Computed values

| Crystal | Symmetry | System | Method | Remark | Result |
|---|---|---|---|---|---|
| La5Ga3 | No. 193 | - | DFT-PBEsol | doubtful: it relaxed to a cell whose proportions differ from the given one's by over 8% | electronic density of states near the Fermi level (within about 0.4 eV) 1.325 states/eV per atom |
| AgAlGeSe2S2 | C2 | - | hybrid DFT (HSE06) | doubtful | hole effective mass (harmonic mean over directions) 1.132 mₑ |
| double perovskite Sr2MgMoO6 | No. 87 | missing Mo atom | r2SCAN with HSE06 band edges | further charges may be stable | unpaired electron number in the q = +4 state 2; unpaired electron number in the q = +3 state 1; unpaired electron number in the q = +2 state 0.00; unpaired electron number in the q = -2 state 0.00; unpaired electron number in the q = -6 state 0.00 |
| BiInSe3 | No. 160 | antisite Bi on the In sublattice, in the growth that favours it most | r2SCAN+rVV10 with HSE06 band edges | further charges may be stable | formation energy at the VBM for charge state 0 0.09 eV |
| SnGeSeS | P21/m | (100) surface | r2SCAN+rVV10 | - | surface ionization potential 4.95 eV |
| Bi2Te2O5(TeO3)2 | P21/c | - | DFT (r2SCAN) | - | centre of the most intense infrared absorption band 569 cm⁻¹; highest infrared intensity among the vibrational modes 1969 km/mol; total IR intensity 16871 km/mol; highest polar LO phonon frequency 771 cm⁻¹ |
| (NH4)6Sb4(SO4)3F12 | No. 143 | - | PBE+D3 | - | formation energy from the elements -1.27 eV/atom |
| AgGaTe2 | No. 122 | missing Te atom | hybrid DFT (HSE06) | - | trap level E_t − E_v (2+/0) 0.36 eV; trap depth E_c − E_t (2+/0) 0.92 eV; trap level E_t − E_v (0/−) 0.71 eV; trap depth E_c − E_t (0/−) 0.56 eV; trap level E_t − E_v (−/2−) 0.89 eV; trap depth E_c − E_t (−/2−) 0.38 eV |